Task: estimate the DFT-r2SCAN result for barium indium oxide (Ba₂In₂O₅) [Ima2, orthorhombic].
Answer: specific heat at 300 K 0.335 J/(g K)

Task: estimate the DFT-r2SCAN result for LiNbO3-type MgTiO3 [R3c].
Answer: specific heat at 300 K 0.772 J/(g K)

Q: What does DFT-r2SCAN give for SrSi2B2O8 [Pnma]?
A: The specific heat at 300 K is 0.637 J/(g K).

Task: estimate the DFT-r2SCAN result for AgTi2(PO4)3 [R-3c].
Answer: specific heat at 300 K 0.611 J/(g K)

Q: What does r2SCAN+rVV10 give for molybdenum sulfoselenide (MoSeS) [P-3m1, trigonal]?
A: The specific heat at 300 K is 0.318 J/(g K).